First-principles data

Formula & Space group & System & Method & Remark & Result & observed \\
\hline
CaCuMnTe3 & P21/m & - & r2SCAN+rVV10 & - & vibrational entropy S$_{vib}$ at T = 50 K 42.6 J/(mol K); vibrational entropy S$_{vib}$ at T = 100 K 109.2 J/(mol K); vibrational entropy S$_{vib}$ at T = 200 K 199.8 J/(mol K); vibrational entropy S$_{vib}$ at T = 298 K 257.4 J/(mol K); vibrational entropy S$_{vib}$ at T = 600 K 360.0 J/(mol K); vibrational entropy S$_{vib}$ at T = 1000 K 436.2 J/(mol K) & - \\
SrMnAl$_{4}$ & No. 51 & - & DFT (r2SCAN) & - & convex hull distance ΔE$_{hull}$ 75 meV atom⁻¹; cohesive energy per atom 3.45 eV atom⁻¹; density of states at the Fermi level 0.37 per eV per atom; bare Sommerfeld coefficient 5.28 mJ/(mol K²); calculated density 3.51 g cm⁻³ & - \\
WVSiGe$_{3}$ & No. 38 & - & PBEsol+DMFT & - & γ$_{el}$ 6.000 mJ/(mol K²) & - \\
Ni2In3 with Pt on 3 of 8 Ni sites & - & - & DFT (r2SCAN) & - & volume change on formation from the elements -10.1 %; formation energy -0.354 eV/atom; formation energy relative to competing phases 0.041 eV/atom & - \\
Mn$_{2}$PtCu & No. 119 & - & DFT (r2SCAN) & - & convex hull distance ΔE$_{hull}$ 0.0 meV atom⁻¹; cohesive energy per atom 4.46 eV atom⁻¹; density of states at the Fermi level 0.39 per eV per atom; bare Sommerfeld coefficient 3.72 mJ/(mol K²); calculated density 11.09 g cm⁻³; E$_{form}$ (SOC) -0.442 eV atom⁻¹ & - \\
Sr3CaSe4 & Cmmm & - & r2SCAN+rVV10 & - & constant-volume heat capacity (Cv, 50 K) 77.6 J/(mol K); constant-volume heat capacity (Cv, 100 K) 150.4 J/(mol K); constant-volume heat capacity (Cv, 200 K) 184.8 J/(mol K); constant-volume heat capacity (Cv, 298 K) 192.8 J/(mol K); constant-volume heat capacity (Cv, 600 K) 197.6 J/(mol K); constant-volume heat capacity (Cv, 1000 K) 199.2 J/(mol K) & - \\
Y$_{8}$Co & No. 189 & - & DFT (r2SCAN) & - & convex hull distance ΔE$_{hull}$ 57 meV atom⁻¹; cohesive energy per atom 4.16 eV atom⁻¹; density of states at the Fermi level 0.68 per eV per atom; bare Sommerfeld coefficient 14.40 mJ/(mol K²); calculated density 4.71 g cm⁻³ & - \\
La2NbIr3Ge4 & P-4m2 & - & DFT (r2SCAN) & - & convex hull distance ΔE$_{hull}$ 93 meV atom⁻¹; cohesive energy per atom 5.89 eV atom⁻¹; density of states at the Fermi level 0.65 per eV per atom; bare Sommerfeld coefficient 15.3 mJ/(mol K²); calculated density 10.62 g cm⁻³; E$_{form}$ (SOC) -0.768 eV atom⁻¹ & - \\
Ta3Te4Se2 & P3m1 & - & r2SCAN+rVV10 & - & convex hull distance ΔE$_{hull}$ 50 meV atom⁻¹; cohesive energy per atom 5.04 eV atom⁻¹; density of states at the Fermi level 0.41 per eV per atom; bare Sommerfeld coefficient 8.73 mJ/(mol K²); calculated density 8.42 g cm⁻³; E$_{form}$ (SOC) -0.544 eV atom⁻¹ & - \\
Pd3Zn4 & Immm & - & DFT (r2SCAN) & - & convex hull distance ΔE$_{hull}$ 15 meV atom⁻¹; cohesive energy per atom 3.12 eV atom⁻¹; density of states at the Fermi level 0.23 per eV per atom; bare Sommerfeld coefficient 3.85 mJ/(mol K²); calculated density 9.90 g cm⁻³ & - \\
ZrRuFeSn(1 1 0) surface & No. 216 & 11.1 Å film & PBEsol+DMFT & - & γ$_{el}$ 21.776 mJ/(mol K²) & - \\
ordered Ca$_{0.25}$Ba$_{0.75}$ & No. 225 & - & DFT-PBEsol & - & frequency of the lowest Γ-point optical mode (negative values denote imaginary frequencies) 63.30 cm^-1; mean linear thermal expansivity at 300 K 18.83 ×10⁻⁶ K⁻¹; Gruneisen gamma at 300 K 0.728; C$_{P}$(T = 300 K) 26.13 J/(mol K); third-law entropy at 298.15 K 58.80 J/(mol K) & - \\
4H-silicon carbide (SiC) & No. 186 & started as P63mc & DFT-PBEsol & - & third-law entropy at 298.15 K 17.250 J/(mol K) & SiC (phase not stated): standard entropy = 16.53 J/(mol K) (298 K) \\
CeNiAl & No. 189 & - & DFT (r2SCAN) & - & convex hull distance ΔE$_{hull}$ 0.0 meV atom⁻¹; cohesive energy per atom 4.62 eV atom⁻¹; density of states at the Fermi level 0.64 per eV per atom; bare Sommerfeld coefficient 4.50 mJ/(mol K²); calculated density 6.84 g cm⁻³ & - \\
silver thioarsenate (Ag$_{3}$AsS$_{4}$) & No. 31 & - & DFT (r2SCAN) & - & vibrational entropy S$_{vib}$ at T = 50 K 70.4 J/(mol K); vibrational entropy S$_{vib}$ at T = 100 K 140.0 J/(mol K); vibrational entropy S$_{vib}$ at T = 200 K 243.2 J/(mol K); vibrational entropy S$_{vib}$ at T = 298 K 314.4 J/(mol K); vibrational entropy S$_{vib}$ at T = 600 K 448.0 J/(mol K); vibrational entropy S$_{vib}$ at T = 1000 K 548.8 J/(mol K) & - \\
Mn(PO$_{4}$)F & No. 2 & - & r2SCAN+U & - & constant-volume heat capacity (Cv, 50 K) 9.8 J/(mol K); constant-volume heat capacity (Cv, 100 K) 37.1 J/(mol K); constant-volume heat capacity (Cv, 200 K) 85.4 J/(mol K); constant-volume heat capacity (Cv, 298 K) 114.1 J/(mol K); constant-volume heat capacity (Cv, 600 K) 151.9 J/(mol K); constant-volume heat capacity (Cv, 1000 K) 165.2 J/(mol K) & - \\
KScSeS & R3m & - & DFT (r2SCAN) & - & constant-volume heat capacity (Cv, 50 K) 26.0 J/(mol K); constant-volume heat capacity (Cv, 100 K) 62.0 J/(mol K); constant-volume heat capacity (Cv, 200 K) 87.2 J/(mol K); constant-volume heat capacity (Cv, 298 K) 93.6 J/(mol K); constant-volume heat capacity (Cv, 600 K) 98.4 J/(mol K); constant-volume heat capacity (Cv, 1000 K) 99.2 J/(mol K) & - \\
Ti$_{3}$CO$_{2}$ & No. 70 & - & DFT (r2SCAN) & - & convex hull distance ΔE$_{hull}$ 51 meV atom⁻¹; cohesive energy per atom 6.75 eV atom⁻¹; density of states at the Fermi level 0.40 per eV per atom; bare Sommerfeld coefficient 5.64 mJ/(mol K²); calculated density 5.23 g cm⁻³ & - \\
Rb$_{2}$LuF$_{4}$ & No. 139 & - & r2SCAN+rVV10 & - & convex hull distance ΔE$_{hull}$ 124 meV atom⁻¹; cohesive energy per atom 4.71 eV atom⁻¹; density of states at the Fermi level 0.14 per eV per atom; bare Sommerfeld coefficient 2.38 mJ/(mol K²); calculated density 3.69 g cm⁻³ & - \\
AgIn2Ga2 & P4/mbm & - & DFT (r2SCAN) & - & convex hull distance ΔE$_{hull}$ 123 meV atom⁻¹; cohesive energy per atom 2.59 eV atom⁻¹; density of states at the Fermi level 0.39 per eV per atom; bare Sommerfeld coefficient 4.65 mJ/(mol K²); calculated density 7.41 g cm⁻³ & - \\
fluornatrocoulsellite (Na$_{3}$CaMg$_{3}$AlF$_{14}$) & - & - & DFT (r2SCAN) & - & vibrational entropy S$_{vib}$ at T = 50 K 29 J/(mol K); vibrational entropy S$_{vib}$ at T = 100 K 119 J/(mol K); vibrational entropy S$_{vib}$ at T = 200 K 321 J/(mol K); vibrational entropy S$_{vib}$ at T = 298 K 488 J/(mol K); vibrational entropy S$_{vib}$ at T = 600 K 834 J/(mol K); vibrational entropy S$_{vib}$ at T = 1000 K 1104 J/(mol K) & - \\
TaRu$_{3}$ & No. 62 & - & DFT (r2SCAN) & - & convex hull distance ΔE$_{hull}$ 108 meV atom⁻¹; cohesive energy per atom 6.87 eV atom⁻¹; density of states at the Fermi level 0.70 per eV per atom; bare Sommerfeld coefficient 6.56 mJ/(mol K²); calculated density 13.79 g cm⁻³; E$_{form}$ (SOC) -0.164 eV atom⁻¹ & - \\
non-crystalline Se$_{0.43}$Sb$_{0.34}$As$_{0.23}$ & - & - & r2SCAN+rVV10 & a learned potential made the glass & vibrational entropy at 300 K 5.26 k_B per atom; vibrational zero-point energy 23.1 meV atom⁻¹ & - \\
BaBPO5 & P3121 & - & DFT (r2SCAN) & - & constant-volume heat capacity (Cv, 50 K) 24.8 J/(mol K); constant-volume heat capacity (Cv, 100 K) 53.6 J/(mol K); constant-volume heat capacity (Cv, 200 K) 93.6 J/(mol K); constant-volume heat capacity (Cv, 298 K) 122.4 J/(mol K); constant-volume heat capacity (Cv, 600 K) 168.0 J/(mol K); constant-volume heat capacity (Cv, 1000 K) 186.4 J/(mol K) & - \\
Ba$_{2}$CoTeO$_{6}$ & No. 225 & - & r2SCAN+U & - & vibrational entropy S$_{vib}$ at T = 50 K 16 J/(mol K); vibrational entropy S$_{vib}$ at T = 100 K 63 J/(mol K); vibrational entropy S$_{vib}$ at T = 200 K 157 J/(mol K); vibrational entropy S$_{vib}$ at T = 298 K 232 J/(mol K); vibrational entropy S$_{vib}$ at T = 600 K 387 J/(mol K); vibrational entropy S$_{vib}$ at T = 1000 K 510 J/(mol K) & - \\
CaAl2 & Imma & - & DFT (r2SCAN) & - & convex hull distance ΔE$_{hull}$ 32 meV atom⁻¹; cohesive energy per atom 3.42 eV atom⁻¹; density of states at the Fermi level 0.31 per eV per atom; bare Sommerfeld coefficient 2.16 mJ/(mol K²); calculated density 2.30 g cm⁻³ & CaAl2 (Fd-3m): density = 2.405 g/cm³ (X-ray density) \\
CePuAs$_{2}$ & No. 123 & - & r2SCAN+rVV10 & - & convex hull distance ΔE$_{hull}$ 12 meV atom⁻¹; cohesive energy per atom 5.08 eV atom⁻¹; density of states at the Fermi level 0.75 per eV per atom; bare Sommerfeld coefficient 7.12 mJ/(mol K²); calculated density 8.25 g cm⁻³; E$_{form}$ (SOC) -1.522 eV atom⁻¹ & - \\
FeIr$_{2}$ & No. 8 & - & DFT (r2SCAN) & - & convex hull distance ΔE$_{hull}$ 36 meV atom⁻¹; cohesive energy per atom 6.41 eV atom⁻¹; density of states at the Fermi level 0.70 per eV per atom; bare Sommerfeld coefficient 4.95 mJ/(mol K²); calculated density 17.87 g cm⁻³; E$_{form}$ (SOC) -0.110 eV atom⁻¹ & - \\
VAl & No. 11 & - & PBEsol+DMFT & - & γ$_{el}$ 5.084 mJ/(mol K²) & - \\
Nb2NiPd & P4/mmm & - & DFT (r2SCAN) & - & convex hull distance ΔE$_{hull}$ 62 meV atom⁻¹; cohesive energy per atom 5.63 eV atom⁻¹; density of states at the Fermi level 0.91 per eV per atom; bare Sommerfeld coefficient 8.56 mJ/(mol K²); calculated density 9.67 g cm⁻³ & - \\
Ge$_{3}$Nb$_{3}$N$_{4}$O$_{6}$ & No. 38 & - & PBEsol+DMFT & - & γ$_{el}$ 8.16 mJ/(mol K²) & - \\
RhAg$_{2}$F$_{8}$(1 0 0) surface & No. 12 & 14.5 Å film & PBEsol+DMFT & - & γ$_{el}$ 39.21 mJ/(mol K²) & - \\